We ran r2SCAN+rVV10 on Sn₄Ag₃Se₈ (space group C2/m, no. 12) and found that its intraband plasma frequency is 3.64 eV, its root-mean-square Fermi velocity is 5.95 ×10⁵ m/s, its bulk resistivity × electron mean free path is 22.7 ×10⁻¹⁶ Ω m², its min. plasma freq. is 3.49 eV, its maximum plasma frequency is 3.78 eV and its ρλ along the most favorable axis is 21.3 ×10⁻¹⁶ Ω m². We ran r2SCAN on AuMg₃ (space group P6₃cm, no. 185) and found that its intraband plasma frequency is 5.13 eV, its root-mean-square Fermi velocity is 8.72 ×10⁵ m/s, its bulk resistivity × electron mean free path is 17.4 ×10⁻¹⁶ Ω m², its min. plasma freq. is 4.38 eV, its maximum plasma frequency is 5.47 eV and its ρλ along the most favorable axis is 16.2 ×10⁻¹⁶ Ω m². When MnTi₅Sb₂ (space group I4/mcm, no. 140) is calculated with r2SCAN, the intraband plasma frequency is 2.63 eV, the root-mean-square Fermi velocity is 2.27 ×10⁵ m/s, the bulk resistivity × electron mean free path is 18.4 ×10⁻¹⁶ Ω m², the min. plasma freq. is 1.93 eV, the maximum plasma frequency is 3.65 eV and the ρλ along the most favorable axis is 10.1 ×10⁻¹⁶ Ω m². When Yb5Re2O12 (space group C2/m) is calculated with r2SCAN, the intraband plasma frequency is 0.49 eV, the root-mean-square Fermi velocity is 0.47 ×10⁵ m/s, the bulk resistivity × electron mean free path is 127 ×10⁻¹⁶ Ω m², the min. plasma freq. is 0.20 eV, the maximum plasma frequency is 0.67 eV and the ρλ along the most favorable axis is 76.0 ×10⁻¹⁶ Ω m². We ran r2SCAN on ZnMg₃Sr₂Ge₄ (space group P4̄m2, no. 115) and found that its intraband plasma frequency is 4.81 eV, its root-mean-square Fermi velocity is 10.6 ×10⁵ m/s, its bulk resistivity × electron mean free path is 26.0 ×10⁻¹⁶ Ω m², its min. plasma freq. is 0.70 eV, its maximum plasma frequency is 5.87 eV and its ρλ along the most favorable axis is 17.7 ×10⁻¹⁶ Ω m². We ran r2SCAN on ZnCu₂MgSr (space group Imm2, no. 44) and found that its intraband plasma frequency is 5.47 eV, its root-mean-square Fermi velocity is 6.96 ×10⁵ m/s, its bulk resistivity × electron mean free path is 12.6 ×10⁻¹⁶ Ω m², its min. plasma freq. is 5.41 eV, its maximum plasma frequency is 5.59 eV and its ρλ along the most favorable axis is 11.6 ×10⁻¹⁶ Ω m². We ran r2SCAN on Al₈Cu₄Tm (space group I4/mmm, no. 139) and found that its intraband plasma frequency is 4.49 eV, its root-mean-square Fermi velocity is 6.78 ×10⁵ m/s, its bulk resistivity × electron mean free path is 17.3 ×10⁻¹⁶ Ω m², its min. plasma freq. is 4.44 eV, its maximum plasma frequency is 4.59 eV and its ρλ along the most favorable axis is 16.3 ×10⁻¹⁶ Ω m². When CoY₂As (space group Amm2, no. 38) is calculated with r2SCAN, the intraband plasma frequency is 2.02 eV, the root-mean-square Fermi velocity is 2.97 ×10⁵ m/s, the bulk resistivity × electron mean free path is 37.9 ×10⁻¹⁶ Ω m², the min. plasma freq. is 0.91 eV, the maximum plasma frequency is 2.93 eV and the ρλ along the most favorable axis is 18.9 ×10⁻¹⁶ Ω m². We ran r2SCAN on SrCu2Ge (space group P63/mmc) and found that its intraband plasma frequency is 4.83 eV, its root-mean-square Fermi velocity is 7.42 ×10⁵ m/s, its bulk resistivity × electron mean free path is 16.7 ×10⁻¹⁶ Ω m², its min. plasma freq. is 3.15 eV, its maximum plasma frequency is 5.48 eV and its ρλ along the most favorable axis is 13.7 ×10⁻¹⁶ Ω m². We ran r2SCAN+rVV10 on La2Ge2Bi (space group Cmmm) and found that its intraband plasma frequency is 3.78 eV, its root-mean-square Fermi velocity is 6.24 ×10⁵ m/s, its bulk resistivity × electron mean free path is 23.2 ×10⁻¹⁶ Ω m², its min. plasma freq. is 2.72 eV, its maximum plasma frequency is 4.21 eV and its ρλ along the most favorable axis is 16.2 ×10⁻¹⁶ Ω m². When LaY3Al2 (space group Pmc21) is calculated with r2SCAN, the intraband plasma frequency is 1.85 eV, the root-mean-square Fermi velocity is 2.10 ×10⁵ m/s, the bulk resistivity × electron mean free path is 31.6 ×10⁻¹⁶ Ω m², the min. plasma freq. is 1.69 eV, the maximum plasma frequency is 2.06 eV and the ρλ along the most favorable axis is 28.1 ×10⁻¹⁶ Ω m². We ran r2SCAN on Zr₃C₂Bi (space group P6₃/mmc, no. 194) and found that its intraband plasma frequency is 5.09 eV, its root-mean-square Fermi velocity is 7.33 ×10⁵ m/s, its bulk resistivity × electron mean free path is 14.4 ×10⁻¹⁶ Ω m², its min. plasma freq. is 2.70 eV, its maximum plasma frequency is 5.94 eV and its ρλ along the most favorable axis is 10.7 ×10⁻¹⁶ Ω m². When SbTe (space group Imm2, no. 44) is calculated with r2SCAN+rVV10, the intraband plasma frequency is 0.69 eV, the root-mean-square Fermi velocity is 4.64 ×10⁵ m/s, the bulk resistivity × electron mean free path is 519 ×10⁻¹⁶ Ω m², the min. plasma freq. is 0.17 eV, the maximum plasma frequency is 0.88 eV and the ρλ along the most favorable axis is 326 ×10⁻¹⁶ Ω m². We ran r2SCAN on Fe2CoSi (space group Pmmm) and found that its intraband plasma frequency is 4.56 eV, its root-mean-square Fermi velocity is 3.99 ×10⁵ m/s, its bulk resistivity × electron mean free path is 10.7 ×10⁻¹⁶ Ω m², its min. plasma freq. is 4.44 eV, its maximum plasma frequency is 4.69 eV and its ρλ along the most favorable axis is 9.75 ×10⁻¹⁶ Ω m². We ran r2SCAN on NbYB₃ (space group P2₁/m, no. 11) and found that its intraband plasma frequency is 3.19 eV, its root-mean-square Fermi velocity is 4.52 ×10⁵ m/s, its bulk resistivity × electron mean free path is 23.3 ×10⁻¹⁶ Ω m², its min. plasma freq. is 2.11 eV, its maximum plasma frequency is 3.98 eV and its ρλ along the most favorable axis is 14.8 ×10⁻¹⁶ Ω m². When LaMg4Al2 (space group Cmmm) is calculated with r2SCAN, the intraband plasma frequency is 4.65 eV, the root-mean-square Fermi velocity is 6.86 ×10⁵ m/s, the bulk resistivity × electron mean free path is 16.4 ×10⁻¹⁶ Ω m², the min. plasma freq. is 4.55 eV, the maximum plasma frequency is 4.79 eV and the ρλ along the most favorable axis is 15.6 ×10⁻¹⁶ Ω m². We ran r2SCAN on Pt₃RhTi₄ (space group Pm, no. 6) and found that its intraband plasma frequency is 2.88 eV, its root-mean-square Fermi velocity is 2.90 ×10⁵ m/s, its bulk resistivity × electron mean free path is 18.2 ×10⁻¹⁶ Ω m², its min. plasma freq. is 2.83 eV, its maximum plasma frequency is 2.96 eV and its ρλ along the most favorable axis is 17.2 ×10⁻¹⁶ Ω m². When IrFeZrSc (space group F4̄3m, no. 216) is calculated with r2SCAN, the intraband plasma frequency is 3.89 eV, the root-mean-square Fermi velocity is 5.26 ×10⁵ m/s and the bulk resistivity × electron mean free path is 17.8 ×10⁻¹⁶ Ω m². We ran r2SCAN on Ga₂Ag₃Mg₂ (space group Immm, no. 71) and found that its intraband plasma frequency is 6.67 eV, its root-mean-square Fermi velocity is 10.4 ×10⁵ m/s, its bulk resistivity × electron mean free path is 12.3 ×10⁻¹⁶ Ω m², its min. plasma freq. is 6.41 eV, its maximum plasma frequency is 6.87 eV and its ρλ along the most favorable axis is 11.6 ×10⁻¹⁶ Ω m². We ran r2SCAN on TcCeAsN (space group P4/nmm, no. 129) and found that its intraband plasma frequency is 2.55 eV, its root-mean-square Fermi velocity is 3.65 ×10⁵ m/s, its bulk resistivity × electron mean free path is 30.4 ×10⁻¹⁶ Ω m², its min. plasma freq. is 0.52 eV, its maximum plasma frequency is 3.10 eV and its ρλ along the most favorable axis is 20.7 ×10⁻¹⁶ Ω m². When ZnZr₄C₂ (space group Cmcm, no. 63) is calculated with r2SCAN, the intraband plasma frequency is 2.92 eV, the root-mean-square Fermi velocity is 3.39 ×10⁵ m/s, the bulk resistivity × electron mean free path is 20.6 ×10⁻¹⁶ Ω m², the min. plasma freq. is 2.19 eV, the maximum plasma frequency is 3.90 eV and the ρλ along the most favorable axis is 12.1 ×10⁻¹⁶ Ω m². We ran r2SCAN on Ga₄AgIrSc₂ (space group Amm2, no. 38) and found that its intraband plasma frequency is 3.74 eV, its root-mean-square Fermi velocity is 4.77 ×10⁵ m/s, its bulk resistivity × electron mean free path is 17.8 ×10⁻¹⁶ Ω m², its min. plasma freq. is 3.00 eV, its maximum plasma frequency is 4.61 eV and its ρλ along the most favorable axis is 12.3 ×10⁻¹⁶ Ω m². We ran r2SCAN on Fe2RuGa (space group F-43m) and found that its intraband plasma frequency is 4.67 eV, its root-mean-square Fermi velocity is 4.38 ×10⁵ m/s, its bulk resistivity × electron mean free path is 11.4 ×10⁻¹⁶ Ω m² and its spin polarisation of the current is 36 %. We ran r2SCAN on PtLi₂P (space group R3m, no. 160) and found that its intraband plasma frequency is 5.92 eV, its root-mean-square Fermi velocity is 8.51 ×10⁵ m/s, its bulk resistivity × electron mean free path is 12.9 ×10⁻¹⁶ Ω m², its min. plasma freq. is 1.37 eV, its maximum plasma frequency is 7.19 eV and its ρλ along the most favorable axis is 8.83 ×10⁻¹⁶ Ω m².